BaZn3Sn4O12 (Im-3); r²SCAN shifted to the HSE06 gap; onset of direct absorption at 10 per μm: 4.30 eV; direct absorption at 589 nm: 0.00 per μm; efficiency of an ideal solar cell 0.5 μm thick by direct absorption: 1.3 %